Calculated properties

Task: estimate the DFT-r2SCAN result for tetragonal In2CaSb in P4/mmm (at 1.5 GPa).
Answer: volume 26 Å³ per atom

Task: estimate the DFT-r2SCAN result for a random solid solution of Zn0.75Co0.25Pt in P4/mmm.
Answer: volume 14 Å³ per atom

Task: estimate the DFT-r2SCAN result for TiMoB2 in Pmc21.
Answer: volume 10 Å³ per atom

Task: estimate the DFT-r2SCAN result for Ca2BiIrO8 in Cmmm.
Answer: volume 14 Å³ per atom

Task: estimate the DFT-HSE06 result for monoclinic Pb6S5Te in C2/m.
Answer: volume 28 Å³ per atom

Q: What does DFT-PBEsol give for PbGeGa2F10 in C2?
A: The volume is 15 Å³ per atom.

Q: What does LAK give for tetragonal BeMgSi2As4 in I-4 (-1% (001) biaxial strain)?
A: The volume is 21 Å³ per atom.

Q: What does r²SCAN+U give for triclinic NiLiNa2Cl6 in P1?
A: The volume is 22 Å³ per atom.

Task: estimate the DFT-r2SCAN result for orthorhombic ZrY2O5 in Pnma.
Answer: volume 14 Å³ per atom

Q: What does DFT-r2SCAN give for hexagonal InIrLa in P-62m?
A: The volume is 23 Å³ per atom.

Q: What does DFT-r2SCAN give for tetragonal Sn2Pt9Mo in P4/mmm?
A: The volume is 16 Å³ per atom.

Q: What does LAK give for cubic LiRbSeO4 in F-43m?
A: The volume is 19 Å³ per atom.